r2SCAN+rVV10 gives Cs2K2OI2 (I4/mmm) a computed bandgap energy of 1.89 eV.